Calculated properties

Calculations on PdCo2NiGe2 (#156) with GGA-PBEsol yield a polycrystalline transverse sound velocity of 2.528 km/s and a θD from the mean sound velocity of 369.8 K.
With r²SCAN, we obtain for BaAg2AlF8 (P-1) a Weiss temperature of 307 K.